According to r2SCAN meta-GGA, TcAg2Zn in P-31m has a total spin moment per formula unit of 0.00 μB.
At the HSE06 hybrid DFT level, NaLuO2 in R-3m shows a net magnetic moment of 0.00 μB per formula unit.
At the r²SCAN+rVV10 level, AuRhS2 in R3m shows a magnetic moment per formula unit of 0.00 μB.
According to r2SCAN meta-GGA, Ca8Mn15BeP16 in P3m1 has a magnetic moment of 0.00 μB/formula unit.
According to PBE+U, GdCuS2 in P2_1/c has a net magnetic moment of 0.00 μB per formula unit.
At the r2SCAN meta-GGA level, K2Cu3Te3 in P4/nmm shows a net magnetic moment of 0.00 μB/formula unit.
According to r²SCAN+U, Li2VBr4 in Cmmm has a total magnetization of 0.00 μB per formula unit.
According to GAM, RhMn3Ag2 in Pm (remark: another spin order may be lower) has a magnetic moment of 3.96 μB per formula unit.
According to DFT (PBEsol), CrFeCoAg in F-43m (remark: another spin order may be lower) has a total magnetic moment of 7.19 μB/formula unit.
At the vdW-DF3-opt2 level, FeSb2O4 in P42/mbc (remark: in its own antiferromagnetic order) shows a total spin moment per formula unit of 0.00 μB.
At the r²SCAN+rVV10 level, Ca2SbSI5 in C2/m shows a magnetic moment of 0.00 μB per formula unit.
At the HSE06 hybrid DFT level, sillenite Bi12SiO20 shows a magnetic moment per formula unit of 0.00 μB.
According to r²SCAN+U, NaMoO2 in I4_1/amd has a net moment per formula unit of 0.00 μB.
According to r²SCAN+U+rVV10, MgCo2Si4O10F2 in P1 (remark: the magnetic order is undecided) has a net magnetic moment of 6.00 μB per formula unit.
At the DFT (PBEsol) level, Ba2CoOsO6 in I4/mmm (remark: not the ground state) shows a magnetic moment of 3.92 μB/formula unit.
At the r2SCAN meta-GGA level, tetragonal Fe3B in I-4 shows a net magnetisation per formula unit of 7.29 μ_B.
At the r2SCAN meta-GGA level, Mn4Fe3RuNi4Ga4 in P-43m (remark: another spin order may be lower) shows a total spin moment per formula unit of 16.43 μB.
At the r2SCAN meta-GGA level, ScNbBeSi in Amm2 shows a net magnetic moment of 0.00 μB/formula unit.
At the r2SCAN meta-GGA level, BaZn(CN2)2 in Pbca shows a magnetic moment of 0.00 μB/formula unit.
At the DFT-LDA level, Pb2TiVSe6 in Pmm2 (remark: another spin order may be lower) shows a total magnetization of 1.03 μB per formula unit.
According to DFT (PBEsol), Zr2BeSi2As2 in P-4m2 has a magnetic moment per formula unit of 0.00 μB.
At the r2SCAN meta-GGA level, ZnInSnN3 in Cm shows a net magnetic moment of 0.00 μB/formula unit.
At the r2SCAN meta-GGA level, MgMo2O4 in I-4m2 shows a total magnetic moment of 0.00 μB/formula unit.
According to r²SCAN+rVV10, CsPbIBr2 in P4/mbm has a total spin moment per formula unit of 0.00 μB.